DFT results

With HSE06+SOC, we obtain for p-type conduction in trigonal MgGeSe2 [P-3m1] a highest power factor over relaxation time (300 K) of 18 ×10¹⁰ W/(m K² s), a highest power factor over relaxation time (600 K) of 40 ×10¹⁰ W/(m K² s) and a highest power factor over relaxation time (900 K) of 64 ×10¹⁰ W/(m K² s).
Calculations on Nd2Fe17N3 [R-3m] with r2SCAN yield a resistivity times mean free path along worst axis of 37.8 ×10⁻¹⁶ Ω m² and a spin polarisation of current of 33 %.